Calculations on lanthanum platinum oxide (La₆PtO₁₂) in R3̄ with r²SCAN+SOC yield a magnetic anisotropy constant of 2.12 MJ/m³, a magnetic anisotropy energy of 4.0 meV per magnetic atom and a spin magnetisation of 0.08 T. Calculations on intermetallic SrLaY₂Ru in P4/mmm with DFT (r2SCAN) yield a quadrupole coupling size (La) of 14.2 MHz, a highest NQR line (La) of 3.04 MHz, a field gradient Vzz (Y) of -11.6 ×10²¹ V/m², a field gradient's asymmetry (Y) of 0.08, a field gradient Vzz (Ru) of 1.71 ×10²¹ V/m² and a field gradient's asymmetry (Ru) of 0.00.